DFT results

crystal & symmetry & system & theory & highest power factor over relaxation time (300 K) [×10¹⁰ W/(m K² s)] & highest power factor over relaxation time (600 K) [×10¹⁰ W/(m K² s)] & highest power factor over relaxation time (900 K) [×10¹⁰ W/(m K² s)] \\
\hline
1T-HfTe2 & - & conduction-band electrons & HSE06 with spin–orbit coupling & 12 & 33 & 51 \\
trigonal SnTi2O6 & P-31m & conduction-band electrons & HSE06 with spin–orbit coupling & 7.5 & 20 & 38 \\
orthorhombic GaNaK2P2 & Ibam & hole carriers & HSE06 with spin–orbit coupling & 18 & 34 & 41 \\
cubic AlBa2SbO6 & Fm-3m & conduction-band electrons & r2SCAN with spin–orbit coupling & 2.2 & 6.0 & 11 \\
rhombohedral ScKS2 & R-3m & hole carriers & r2SCAN with spin–orbit coupling & 11 & 26 & 39 \\
Nb2Rh2InSb & I-42d & holes & HSE06 with spin–orbit coupling & 5.9 & 19 & 30 \\
cubic BaF2 & - & conduction-band electrons & HSE06 with spin–orbit coupling & 6.3 & 22 & 42 \\
tetragonal Ca4SrTe5 & I4/mmm & conduction-band electrons & r2SCAN with spin–orbit coupling & 10 & 26 & 47 \\